First-principles data

* monoclinic Pb4SnSe5 in No. 12: DFT-LDA formation energy -0.49 eV per atom
* BaCr2Se4 in Pmmn: r2SCAN+rVV10 mean Bader charge (Ba) 1.46 e, mean Bader charge (Cr) 1.28 e, mean Bader charge (Se) -1.00 e